Simulation summary

With LDA, we obtain for Hf2CSb in #166 a calculated Eg of 0.00 eV.